Simulation summary

Calculations on C22H10Cl4N2 (P-1) with r2SCAN+rVV10 shifted to the HSE06 gap yield a static index of refraction (electronic only) of 2.00, an electronic contribution to the dielectric constant of 3.99, a n at 589 nm of 2.43, a long-wavelength Δn of 0.614, a birefringence Δn at 589 nm of 0.702 and a direct optical absorption onset E_onset at 1 μm⁻¹ of 2.03 eV.
Calculations on monoclinic Ag5GeO4 (P21/c) with r2SCAN shifted to the HSE06 gap yield a static index of refraction (electronic only) of 2.57, an electronic contribution to the dielectric constant of 6.61, a n at 589 nm of 3.15, a long-wavelength Δn of 0.106, a birefringence Δn at 589 nm of 0.458 and a direct optical absorption onset E_onset at 1 μm⁻¹ of 2.01 eV.
With r2SCAN+rVV10 shifted to the HSE06 gap, we obtain for In(NH3)(NH2)F2 (P21/c) a static index of refraction (electronic only) of 1.60, an electronic contribution to the dielectric constant of 2.55, a n at 589 nm of 1.61, a long-wavelength Δn of 0.028, a birefringence Δn at 589 nm of 0.030 and an Abbe coefficient of 59.
Calculations on rhombohedral Na4BiPu3S8 (R-3m) with r2SCAN shifted to the HSE06 gap yield a static index of refraction (electronic only) of 2.32, an electronic contribution to the dielectric constant of 5.39, a n at 589 nm of 2.46, a long-wavelength Δn of 0.235, a birefringence Δn at 589 nm of 0.322 and a direct optical absorption onset E_onset at 1 μm⁻¹ of 2.66 eV.
Calculations on monoclinic TlFeCrF6 (Cc) with r2SCAN+U shifted to the HSE06 gap yield a static index of refraction (electronic only) of 1.60, an electronic contribution to the dielectric constant of 2.55, a n at 589 nm of 1.62, a long-wavelength Δn of 0.007, a birefringence Δn at 589 nm of 0.008 and an Abbe coefficient of 37.
Calculations on CsMnF4 (P4/n) with r2SCAN+U shifted to the HSE06 gap yield a static index of refraction (electronic only) of 1.60, an electronic contribution to the dielectric constant of 2.55, a n at 589 nm of 1.63, a long-wavelength Δn of 0.006, a birefringence Δn at 589 nm of 0.029 and an Abbe coefficient of 21.
Calculations on monoclinic AgMg3Cl8 (C2/m) with r2SCAN+rVV10 shifted to the HSE06 gap yield a static index of refraction (electronic only) of 2.02, an electronic contribution to the dielectric constant of 4.07, a n at 589 nm of 1.42, a long-wavelength Δn of 0.318, a birefringence Δn at 589 nm of 0.299 and a direct optical absorption onset E_onset at 1 μm⁻¹ of 1.44 eV.
With r2SCAN+U shifted to the HSE06 gap, we obtain for orthorhombic Mn3O2F4 (Pmn21) a static index of refraction (electronic only) of 2.38, an electronic contribution to the dielectric constant of 5.64, a n at 589 nm of 2.44, a long-wavelength Δn of 0.238, a birefringence Δn at 589 nm of 1.155 and a direct optical absorption onset E_onset at 1 μm⁻¹ of 1.28 eV.